First-principles data

Formula & Symmetry & Theory & Spin Hall conductivity in r2SCAN with the spin along its own flow [ħ/e S/cm] & Spin Hall conductivity in r2SCAN [ħ/e S/cm] \\
\hline
rhombohedral Pt2Se3 & R-3m & r²SCAN, intrinsic part, bands filled at 300 K & 57 & 14 \\